{"compound": "Hg3ZnS2Se2", "space_group": "Cmm2", "method": "DFT (PBEsol)", "volume of the conventional unit cell [Å³]": 407.2, "number of formula units Z": 2}